Calculated properties

When ordered Hf0.5Zr0.5Ir3 in #123 is calculated with DFT-r2SCAN, the density of electronic states at εF is 0.65 per eV per atom.
When MnBeTlTe3 in #63 is calculated with r2SCAN+rVV10, the density of electronic states at εF is 0.35 per eV per atom.
When Cr5W4V in #123 is calculated with DFT-r2SCAN, the density of electronic states at εF is 0.34 per eV per atom.
We ran DFT-r2SCAN on Ir3WV2 in #123 and found that its density of electronic states at εF is 0.85 per eV per atom.
We ran DFT-r2SCAN on SrNiPtGe2 in I-4m2 and found that its density of electronic states at εF is 0.59 per eV per atom.
When ZnSrBaGe in #216 is calculated with DFT-r2SCAN, the density of electronic states at εF is 0.060 per eV per atom.
We ran DFT-r2SCAN on Ga4W in #229 and found that its density of electronic states at εF is 0.045 per eV per atom.
We ran DFT-r2SCAN on Zr2Au3Ga in Fmmm and found that its density of electronic states at εF is 0.48 per eV per atom.
When AgPdMg2 in #225 is calculated with DFT-r2SCAN, the density of electronic states at εF is 0.32 per eV per atom.
When PdCoGe4 in #166 is calculated with DFT-r2SCAN, the density of electronic states at εF is 0.31 per eV per atom.
When Ni2CoTi in #139 is calculated with DFT-r2SCAN, the density of electronic states at εF is 0.36 per eV per atom.
We ran DFT-r2SCAN on InIr2Sc3 in #123 and found that its density of electronic states at εF is 0.33 per eV per atom.
We ran DFT-r2SCAN on Ba2AuIn4Ge3 in P-4m2 and found that its density of electronic states at εF is 0.33 per eV per atom.
When Ni3Y3Si in #12 is calculated with DFT-r2SCAN, the density of electronic states at εF is 0.75 per eV per atom.
When Ga2Mg4N in #141 is calculated with DFT-r2SCAN, the density of electronic states at εF is 0.11 per eV per atom.
We ran DFT-r2SCAN on Ga5Rh4Fe in #123 and found that its density of electronic states at εF is 0.28 per eV per atom.
When Ca3ZnIn in Cmcm is calculated with DFT-r2SCAN, the density of electronic states at εF is 0.58 per eV per atom.
When Cd3Au2Y3 in #189 is calculated with DFT-r2SCAN, the density of electronic states at εF is 0.73 per eV per atom.
We ran DFT-r2SCAN on Ag4SrP2 in #166 and found that its density of electronic states at εF is 0.068 per eV per atom.
We ran DFT-r2SCAN on MnPd6Au12 in R-3 and found that its density of electronic states at εF is 0.27 per eV per atom.
We ran DFT-r2SCAN on Fe4Pd15Zn in P4/mmm and found that its density of electronic states at εF is 0.61 per eV per atom.
We ran DFT-r2SCAN on SnMn2 in #194 and found that its density of electronic states at εF is 0.51 per eV per atom.
We ran DFT-r2SCAN on Ni9YSi3 in #12 and found that its density of electronic states at εF is 0.64 per eV per atom.
When Ir3Co in #47 is calculated with DFT-r2SCAN, the density of electronic states at εF is 0.82 per eV per atom.
When Ni5SbTe2 in #139 is calculated with r2SCAN+rVV10, the density of electronic states at εF is 0.63 per eV per atom.
We ran DFT-r2SCAN on ordered Sr0.5Ca0.5Au2 in #71 and found that its density of electronic states at εF is 0.29 per eV per atom.
When Pd6TaHf in #194 is calculated with DFT-r2SCAN, the density of electronic states at εF is 0.30 per eV per atom.
We ran DFT-r2SCAN on PtPd5Zr6 in #2 and found that its density of electronic states at εF is 0.75 per eV per atom.
When Mn3PdPt12 in P4/mmm is calculated with DFT-r2SCAN, the density of electronic states at εF is 0.75 per eV per atom.
We ran DFT-r2SCAN on Ni2CaB in #180 and found that its density of electronic states at εF is 0.49 per eV per atom.
We ran DFT-r2SCAN on IrYb2Ge2 in #12 and found that its density of electronic states at εF is 1.63 per eV per atom.
We ran DFT-r2SCAN on ZnRhLa in #12 and found that its density of electronic states at εF is 0.57 per eV per atom.